DFT results

(0001) MoFe2 Laves phase surface (P63/mmc), terminated by a half-occupied layer of Fe, with Mo beneath | r2SCAN | mean in-plane tensile surface stress 0.1 N/m
(100) DyFe2SiC surface (Cmcm), DyFe2SiC-terminated, with DyFe2SiC beneath | r2SCAN | mean in-plane tensile surface stress 0.5 N/m